Within HSE06, a randomly substituted solid solution of SrCaSiO₄ [No. 14] is found to have a calculated Eg^SOC of 6.39 eV and a calculated band gap bowing parameter of 0.48 eV.
trigonal LiO₉Os₂Sr₃ [No. 164] was studied in r2SCAN, where its calculated Eg^SOC equals 0.00 eV.